Calculated properties

Rh3Au2In8 in Cmmm was studied in r²SCAN, where its energy above hull equals 19 meV/atom, its cohesive energy equals 3.65 eV/atom, its states at Fermi level equals 0.37 per eV per atom, its unenhanced Sommerfeld coefficient equals 11.3 mJ/(mol K²), its density equals 10 g/cm³ and its formation energy with spin-orbit coupling equals -0.400 eV/atom.